First-principles data

Compound & Theory & Remark & Hole barrier from the lower sheet into the upper [eV] \\
\hline
CH/ZrNI bilayer & r2SCAN+rVV10 with HSE06 band edges & this method failed a lab check: barrier for holes & 7.09e-05 \\
phosphorene on WS2 & r2SCAN+rVV10 with HSE06 band edges & this method failed a lab check: barrier for holes & -0.473 \\
MgPSe$_3$/WSe$_2$ bilayer & r2SCAN+rVV10 with HSE06 band edges & this method failed a lab check: barrier for holes & 1.37 \\
Mo0.25W0.75Se2 on Sb2Te3 & r2SCAN+rVV10 with HSE06 band edges & this method failed a lab check: barrier for holes & 0.193 \\
GeS on MoS2 & r2SCAN+rVV10 with HSE06 band edges & this method failed a lab check: barrier for holes & -0.671 \\
PbBi2Te4 on SnS2 & r2SCAN+rVV10 with HSE06 band edges & this method failed a lab check: barrier for holes & -1.633 \\
PtSeS/MoSe$_2$ bilayer & r2SCAN+rVV10 with HSE06 band edges & this method failed a lab check: barrier for holes & 0.983 \\
BiOBr/MoTe$_2$ bilayer & r2SCAN+rVV10 with HSE06 band edges & this method failed a lab check: barrier for holes & 2.841 \\
HfNCl/MgAl$_2$S$_4$ bilayer & r2SCAN+rVV10 with HSE06 band edges & this method failed a lab check: barrier for holes & 1.54 \\
GaS/SnSe bilayer & r2SCAN+rVV10 with HSE06 band edges & this method failed a lab check: barrier for holes & 2.122 \\
PtSSe/In2Se3-tet bilayer & r2SCAN+rVV10 with HSE06 band edges & this method failed a lab check: barrier for holes & 0.501 \\
WSeTe on Mo0.5W0.5Se2 & r2SCAN+rVV10 with HSE06 band edges & this method failed a lab check: barrier for holes & -0.718 \\